First-principles data

r2SCAN gives Ag2HgSnTeSe3 [Cm] a density of 6.326 g/cm³, a mean distance to the nearest neighbour of 2.632 Å, a lattice constant a of 8.763 Å, a lattice constant b of 8.614 Å, a lattice constant c of 7.597 Å and a β of the conventional cell of 124.6 °. r2SCAN predicts that Co₄Ni₄PtAl [Cmmm, no. 65] has a density of 10.11 g/cm³, a cohesive energy of 4.89 eV/atom and a states at Fermi level of 0.65 per eV per atom. r2SCAN predicts that Tb₂(CN₂)NBr [Cmmm, no. 65] has a density of 6.60 g/cm³ and an energy above competing phases of -38 meV/atom. r2SCAN gives beta-cristobalite silica [I4̄2d, no. 122] a density of 2.212 g/cm³, a mean distance to the nearest neighbour of 1.613 Å, a lattice constant a of 4.962 Å, a lattice constant c of 7.325 Å and a mean distance from the O site to its 2 nearest neighbours of 1.613 Å. In the lab, SiO2 (I-42d) shows a = 5.07, c = 7.17 Å (β-cristobalite). In the lab, SiO2 (hexagonal) shows a density of 2650 kg/m³ (298 K). r²SCAN+rVV10 predicts that non-crystalline As₃₃Ge₃₅Se₃₂ (remark: a learned potential made the glass) has a density of 4.80 g/cm³. r²SCAN+rVV10 predicts that amorphous Zn80Sn12Hf8 oxide (remark: a learned potential made the glass) has a density of 6.23 g/cm³. r2SCAN predicts that Mn₄PdNi [Amm2, no. 38] has a density of 9.522 g/cm³, a mean distance to the nearest neighbour of 2.424 Å, a lattice constant a of 3.961 Å, a lattice constant b of 2.545 Å, a lattice constant c of 13.31 Å and a mean distance from the Mn site to its 12 nearest neighbours of 2.490 Å. r²SCAN+U gives Li₆Ni₃Fe₅CrO₁₅ [P1̄, no. 2] a density of 4.84 g/cm³ and an energy above competing phases of 33 meV/atom.